{"formula": "orthorhombic Mg₃MnN₃ (magnesium manganese nitride)", "sg": "Cmcm, orthorhombic", "xc": "r2SCAN", "minimum Mn–N interatomic distance [Å]": 1.76, "minimum Mg–N interatomic distance [Å]": 2.16}